Calculated properties

Compound  Symmetry  Case  Theory  Remark  Result  experimental value
Na₂Sb₂SeS₃  R-3m  -  hybrid DFT (HSE06)  -  volume 23 Å³/atom  -
SrSiN₂  P2₁/c  Li_Sr center, under the most favorable growth conditions for the defect  r²SCAN with HSE06 band edges  further charges may be stable  ΔEf(q = 0) with the Fermi energy at the VBM 2.47 eV; ΔEf(q = -1) with the Fermi energy at the VBM 2.97 eV  -
Y₅CuW₈O₃₂  C2  -  DFT (r2SCAN)  -  hull distance 0.0 meV per atom; atomization energy per atom 6.66 eV/atom; mass density 7.22 g/cc; formation energy with SOC -2.754 eV/atom  -
MgTiPd  P4/nmm  -  DFT (r2SCAN)  -  magnitude of the Ti quadrupole coupling constant 5.28 MHz; Ti NQR frequency ν_NQR (highest line) 1.13 MHz; principal component of the electric field gradient at the palladium site -4.43 ×10²¹ V/m²; (Vxx − Vyy)/Vzz at the Pd site 0.00; magnitude of the Pd quadrupole coupling constant 70.8 MHz; Pd NQR frequency ν_NQR (highest line) 21.2 MHz  -
chalcopyrite CdGeAs2  I-42d  +2.4% shear strain between [001] and [110]  DFT (r2SCAN)  -  strain-induced change in total energy 1.919 meV per atom; τ 1.013 GPa  -
LaMnGe  P4/nmm  under uniaxial strain of +2% in the [001] direction, other dimensions fixed  DFT (r2SCAN)  doubtful: it relaxed to a cell whose proportions differ from the given one's by over 8%  calculated band gap 0.0 eV  -
Y2CuAl3  P3m1  -  DFT (r2SCAN)  -  bare intraband plasma frequency ħω_p 2.95 eV; smallest principal value of unscreened ħω_p 1.59 eV; first (lowest) plasmon energy 13.70 eV; localized surface plasmon resonance quality factor −ε1/ε2 at 633 nm 0.28; fraction of incident sunlight absorbed by an opaque specimen 46 %; T_lum (film thickness 10 nm) 33 %  -
C₄H₂O₄N₂  P2₁/c  -  r²SCAN+rVV10 shifted to the HSE06 gap  -  RI at 589 nm (13° from the c axis) 1.59; refractive index at 589 nm for light polarized along b 1.82; refractive index at 589 nm for light polarized at 21° to a 2.04  -
SrO2  I4/mmm  -  DFT-PBEsol  -  unit-cell parameter a 3.514 angstrom; c 6.615 angstrom  a = 5.03 Å (CaC2 type, larger face-centred tetragonal cell)
CsLiS  P4/nmm  -  DFT-PBEsol  -  volume 25 Å³/atom  -
MnPt₂Cu  I4/mmm  -  DFT (r2SCAN)  -  G-modulus 78.7 GPa; Young modulus 208 GPa; negative ratio of transverse to axial strain 0.32; mass density 15 g/cc; bulk modulus 193 GPa; universal elastic anisotropy (AU) 0.72  -
ScSb(100) deposited on WSi₂(001)  -  -  r²SCAN+rVV10  -  interfacial work of separation 1.56 J/m²; smallest cross-interface atomic separation 2.52 angstrom; interfacial contact potential -0.31 eV  -